The (010) facet of double perovskite Sr₂InNbO₆ (P2₁/c) (top layer O, then O and Sr) was studied in r2SCAN, where its vertical relaxation of surface oxygen (negative towards the centre of the slab) equals -0.28 angstrom.